Simulation summary

## Ta2Ge (space group Pnma)
r2SCAN, quasi-harmonic to first order, at constant pressure, with the electrons' part, if any results
heat capacity at constant pressure at 300 K by r2SCAN: 72.0 J/(mol K)

## hexagonal Ti4MoC5 (space group P63/mmc)
r2SCAN, quasi-harmonic to first order, at constant pressure, with the electrons' part, if any results
heat capacity at constant pressure at 300 K by r2SCAN: 173 J/(mol K)

## Mg4P6N12Te (space group I-43m)
r2SCAN, quasi-harmonic to first order, at constant pressure, with the electrons' part, if any results
heat capacity at constant pressure at 300 K by r2SCAN: 340 J/(mol K)

## trigonal Ta4MoC4 (space group P3m1)
r2SCAN, quasi-harmonic to first order, at constant pressure, with the electrons' part, if any results
heat capacity at constant pressure at 300 K by r2SCAN: 174.6 J/(mol K)

## rhombohedral CdAl4As4S (space group R3m)
r2SCAN, quasi-harmonic to first order, at constant pressure, with the electrons' part, if any results
heat capacity at constant pressure at 300 K by r2SCAN: 223 J/(mol K)

## α-GeTe (space group R3m)
r2SCAN+rVV10, quasi-harmonic to first order, at constant pressure, with the electrons' part, if any results
heat capacity at constant pressure at 300 K by r2SCAN: 49.2 J/(mol K)
measured: heat capacity 52 J/(mol K)

## orthorhombic VAs (space group Cmcm)
r2SCAN, quasi-harmonic to first order, at constant pressure, with the electrons' part, if any results
heat capacity at constant pressure at 300 K by r2SCAN: 46.8 J/(mol K)

## anatase-type ZrO2 (space group I41/amd)
r2SCAN, quasi-harmonic to first order, at constant pressure, with the electrons' part, if any results
heat capacity at constant pressure at 300 K by r2SCAN: 57.6 J/(mol K)
measured: ZrO2 (phase not stated): heat capacity 55.8 J/(mol K) (273 to 373 K, mean over 0-100 C)

## cubic NiP (space group Fm-3m)
r2SCAN, quasi-harmonic to first order, at constant pressure, with the electrons' part, if any results
heat capacity at constant pressure at 300 K by r2SCAN: 44.4 J/(mol K)

## cubic Dy5Mg24 (space group I-43m)
r2SCAN, quasi-harmonic to first order, at constant pressure, with the electrons' part, if any results
heat capacity at constant pressure at 300 K by r2SCAN: 710 J/(mol K)

## NiAs-type TiSb
r2SCAN+rVV10, quasi-harmonic to first order, at constant pressure, with the electrons' part, if any results
heat capacity at constant pressure at 300 K by r2SCAN: 48.4 J/(mol K)

## rhombohedral ScIr(BO3)2 (space group R-3)
r2SCAN, quasi-harmonic to first order, at constant pressure, with the electrons' part, if any results
heat capacity at constant pressure at 300 K by r2SCAN: 153 J/(mol K)

## triclinic ordered ZrGe0.125Si0.875 (space group P-1)
r2SCAN, quasi-harmonic to first order, at constant pressure, with the electrons' part, if any results
heat capacity at constant pressure at 300 K by r2SCAN: 45.0 J/(mol K)

## hexagonal Hf2TiTaAl3 (space group P6mm)
r2SCAN, quasi-harmonic to first order, at constant pressure, with the electrons' part, if any results
heat capacity at constant pressure at 300 K by r2SCAN: 161.7 J/(mol K)

## cubic Sm4MgGa6Al6 (space group Im-3m)
r2SCAN, quasi-harmonic to first order, at constant pressure, with the electrons' part, if any results
heat capacity at constant pressure at 300 K by r2SCAN: 413 J/(mol K)

## cubic K2Sn2Se3 (space group P213)
r2SCAN, quasi-harmonic to first order, at constant pressure, with the electrons' part, if any results
heat capacity at constant pressure at 300 K by r2SCAN: 175.7 J/(mol K)

## NbMnPd6 (space group P4/mmm)
r2SCAN, quasi-harmonic to first order, at constant pressure, with the electrons' part, if any results
heat capacity at constant pressure at 300 K by r2SCAN: 196.8 J/(mol K)

## BeGaBO4 (space group I-4)
r2SCAN, quasi-harmonic to first order, at constant pressure, with the electrons' part, if any results
heat capacity at constant pressure at 300 K by r2SCAN: 98.7 J/(mol K)

## tetragonal ordered Mg0.5Hg0.25Cd0.25S (space group I-42m)
r2SCAN+rVV10, quasi-harmonic to first order, at constant pressure, with the electrons' part, if any results
heat capacity at constant pressure at 300 K by r2SCAN: 45.2 J/(mol K)

## MnCo3Ge2 (space group P-3m1)
r2SCAN, quasi-harmonic to first order, at constant pressure, with the electrons' part, if any results
heat capacity at constant pressure at 300 K by r2SCAN: 142.8 J/(mol K)

## tetragonal Fe13Co3 (space group P4/mmm)
r2SCAN, quasi-harmonic to first order, at constant pressure, with the electrons' part, if any results
heat capacity at constant pressure at 300 K by r2SCAN: 373 J/(mol K)

## cubic Ni3Zn (space group Pm-3m)
r2SCAN, quasi-harmonic to first order, at constant pressure, with the electrons' part, if any results
heat capacity at constant pressure at 300 K by r2SCAN: 96.8 J/(mol K)

## tetragonal Ta2Si (space group I4/mcm)
r2SCAN, quasi-harmonic to first order, at constant pressure, with the electrons' part, if any results
heat capacity at constant pressure at 300 K by r2SCAN: 68.4 J/(mol K)

## cubic K6Mg3As4S12 (space group I-43d)
r2SCAN, quasi-harmonic to first order, at constant pressure, with the electrons' part, if any results
heat capacity at constant pressure at 300 K by r2SCAN: 575 J/(mol K)

## tetragonal La3V2N6 (space group I4/mmm)
r2SCAN, quasi-harmonic to first order, at constant pressure, with the electrons' part, if any results
heat capacity at constant pressure at 300 K by r2SCAN: 224 J/(mol K)

## CrCd3Al28Sb32 (space group P-43m)
r2SCAN+rVV10, quasi-harmonic to first order, at constant pressure, with the electrons' part, if any results
heat capacity at constant pressure at 300 K by r2SCAN: 1485 J/(mol K)

## trigonal Co4Ni7Cu (space group P-3m1)
r2SCAN, quasi-harmonic to first order, at constant pressure, with the electrons' part, if any results
heat capacity at constant pressure at 300 K by r2SCAN: 290 J/(mol K)

## Zr6Co16Ge7 (space group Fm-3m)
r2SCAN, quasi-harmonic to first order, at constant pressure, with the electrons' part, if any results
heat capacity at constant pressure at 300 K by r2SCAN: 687 J/(mol K)

## rhombohedral ordered Ba0.5Ca0.5LaOF3 (space group R3m)
r2SCAN, quasi-harmonic to first order, at constant pressure, with the electrons' part, if any results
heat capacity at constant pressure at 300 K by r2SCAN: 137.4 J/(mol K)

## Sc6Al2O (space group Fm-3m)
r2SCAN, quasi-harmonic to first order, at constant pressure, with the electrons' part, if any results
heat capacity at constant pressure at 300 K by r2SCAN: 213.3 J/(mol K)

## rhombohedral Sc2Fe3Ir (space group R-3m)
r2SCAN, quasi-harmonic to first order, at constant pressure, with the electrons' part, if any results
heat capacity at constant pressure at 300 K by r2SCAN: 141.6 J/(mol K)

## cubic Fe2TiSi (space group Fm-3m)
r2SCAN, quasi-harmonic to first order, at constant pressure, with the electrons' part, if any results
heat capacity at constant pressure at 300 K by r2SCAN: 84.8 J/(mol K)